crystal  space group  functional  remark  formation enthalpy [eV/atom]  expt.
PdMgTeO6  P-31c, trigonal  r²SCAN  -  -1.34  -
PbCuY3S7  P63, hexagonal  r²SCAN  -  -1.60  -
ZnCo2O4 (zinc cobaltite)  Fd-3m, cubic  r2SCAN+U  -  -1.44  -
In8Ni7Nd4  Cmmm, orthorhombic  r²SCAN  -  -0.45  -
CoYbRbO3  Cmcm, orthorhombic  r2SCAN+U  -  -2.21  -
SiC (silicon carbide)  Imm2, orthorhombic  r2SCAN-L  doubtful: it includes the strain energy of another functional's geometry  0.37  SiC (phase not stated): formation enthalpy = -65.3 kJ/mol, or -0.338 eV/atom (298 K)
Al2Rh3Y  P6/mmm, hexagonal  optB88-vdW  -  -0.91  -
MnZn3O4  P-43m  RPA@r2SCAN  -  -1.76  -